Simulation summary

AlB2N3 (No. 44), at 20 GPa by SG4 -> cell volume per atom 6.8 Å^3/atom
BaAg6Si2 (No. 123) by r²SCAN (remark: metallic, and in good metals electrons carry most of the heat) -> Pugh's ductility index (B/G) 2.53, longitudinal wave velocity 3.97 km s⁻¹, speed of sound (transverse waves) 2.02 km s⁻¹, vm 2.26 km s⁻¹, Debye temperature TD 249 K, κ_min 0.61 W m⁻¹ K⁻¹
rutile-type PdF2 by HSE06 -> largest local moment 1.44 μB, magnetic polarization J 0.00 T, energy change from FM to the most stable non-FM ordering -75 meV per magnetic atom
NiCu5 (No. 187) by r²SCAN -> cell volume per atom 11.2 Å^3/atom
AlBN2 (No. 115), +1% (001) biaxial strain by PBEsol -> frequency of the lowest Γ-point optical mode (negative values denote imaginary frequencies) 235.4 cm-1, κl,avg (300 K) 113.4 W m⁻¹ K⁻¹, lattice thermal conductivity κ⊥ (normal to c) at 300 K 130.9 W m⁻¹ K⁻¹, c-axis component of the lattice thermal conductivity tensor at 300 K 78.49 W m⁻¹ K⁻¹, lattice thermal conductivity (κxx + κyy + κzz)/3 at 300 K with one isotope per element 116.4 W m⁻¹ K⁻¹
CaCr(CO3)2 (No. 2) by r2SCAN with spin–orbit coupling -> magnetocrystalline anisotropy energy per unit volume 0.55 MJ/m³, magneto-crystalline anisotropy energy E_MCA 0.39 meV per magnetic atom
Ag3TiF8 (No. 21) by HSE06 -> calculated VBM–CBM gap 0.00 eV
Sc3MgRh4 (No. 166) by r²SCAN -> average imaginary part of the interband relative permittivity (800–2500 nm) 40
Co2AlGe2 (P-3m1), -1% biaxial strain in the (0001) plane by PBEsol -> frequency of the lowest Γ-point optical mode (negative values denote imaginary frequencies) 155.4 cm-1
Ba2MgAg4Sn3 (No. 115) by r²SCAN -> 5p orbital population per Sn atom (occupied states) 3.6, occupied Sn 5p band center relative to the Fermi level -2.07 eV
HfZrZn2Ga2 (No. 164) by r²SCAN (remark: metallic, and in good metals electrons carry most of the heat) -> Pugh's ductility index (B/G) 1.45, longitudinal wave velocity 5.19 km s⁻¹, speed of sound (transverse waves) 3.11 km s⁻¹, vm 3.44 km s⁻¹, Debye temperature TD 400 K, κ_min 0.97 W m⁻¹ K⁻¹
Sc(OH)I2·5H2O (No. 2) by r2SCAN+rVV10 shifted to the HSE06 gap -> refractive index at 589 nm in a direction 13° from the a axis 1.70, index of refraction at 44° to the b-axis for a wavelength of 589 nm 1.71, index of refraction at 47° to the b-axis for a wavelength of 589 nm 1.75
MoRu (No. 51) by MACE-MPA-0 (machine-learned potential) -> frequency of the lowest Γ-point optical mode (negative values denote imaginary frequencies) 95.27 cm-1
La3CSe2 (Fddd) by r2SCAN+rVV10 -> Fermi-level DOS projected onto La 5d orbitals (per eV per La atom) 0.49, Fermi-level DOS projected onto La 4f orbitals (per eV per La atom) 0.063, Fermi-level DOS projected onto C 2p orbitals (per eV per C atom) 0.090, Fermi-level DOS projected onto Se 4p orbitals (per eV per Se atom) 0.046
MnOCl (No. 11) by r2SCAN+U+rVV10 -> energy of exfoliation 14.7 meV/Å^2, energy cost per atom of exfoliating a layer 31 meV per atom, monolayer ionization energy 7.61 eV, electron affinity of an isolated layer 6.69 eV
Sc2Au2Sn (No. 127) by r²SCAN (remark: metallic, and in good metals electrons carry most of the heat) -> Pugh's ductility index (B/G) 2.32, longitudinal wave velocity 4.10 km s⁻¹, speed of sound (transverse waves) 2.14 km s⁻¹, vm 2.40 km s⁻¹, Debye temperature TD 262 K, κ_min 0.63 W m⁻¹ K⁻¹
CuAu4Ga2 (R-3m) by r²SCAN -> mass per unit volume 14 g/cc
Sc2MgPt4Zn (No. 166) by r²SCAN -> volume-specific absorption cross-section σ_abs/V of a small sphere in H₂O (400–700 nm) 32 μm²/μm³, volume-specific absorption cross-section σ_abs/V of a small sphere in H₂O (700–1350 nm) 2.5 μm²/μm³
cubic LaSe (100)/cubic SiGe (110) interface by r2SCAN+rVV10 -> minimum interfacial distance 2.86 Å, interfacial dipole -2.81 eV
La2Lu2In2O (No. 139) by r²SCAN -> formation enthalpy -1.35 eV/atom
CuHg2BS4 (No. 82), conduction electrons by HSE06 with spin–orbit coupling -> largest ratio of power factor to scattering time at 300 K 4.6 ×10¹⁰ W/(m K² s), largest ratio of power factor to scattering time at 600 K 15 ×10¹⁰ W/(m K² s), largest ratio of power factor to scattering time at 900 K 28 ×10¹⁰ W/(m K² s)
B1 InP by HSE06 -> calculated VBM–CBM gap 0.00 eV [experiment: InP (phase not stated): band gap 1.4 eV (77 K, optical)]
Sr/InAs (001) by r2SCAN with HSE06 band edges (remark: this method failed a lab check: a barrier's change between two contacts on one III–V crystal; this method failed a lab check: a barrier's change between two nitrides or other such compounds on Si or Ge) -> n-type barrier height -0.889 eV, p-type barrier height 1.14 eV
Ca3LaP3 (No. 198), evaluated at temperature T = 300 K by r²SCAN -> heat-carrier mean free path (median) 21 nm, κ-weighted median phonon speed 2.6 km s⁻¹, τ_median of heat-conducting phonons 6.2 ps